K<sub>2</sub>AgCoCl<sub>6</sub> (potassium silver cobalt chloride) [P-3m1, No. 164] | PBEsol | density ρ: 2.970 g/cm^3 | mean nearest-neighbour distance: 2.479 Å | unit-cell edge length a: 6.709 Å | unit cell dimension c: 6.566 Å | average nearest-neighbor distance at the 9-coordinate K site: 3.306 Å
Nb<sub>4</sub>Fe<sub>6</sub>AlSi (niobium iron aluminum silicide) [P-3m1, No. 164] | r2SCAN | density ρ: 7.73 g/cm^3 | decomposition energy ΔE<sub>d</sub> (compound minus competing phases): 2 meV per atom | E<sub>coh</sub>: 5.44 eV atom⁻¹ | total density of states (TDOS) at E<sub>F</sub>: 0.99 per eV per atom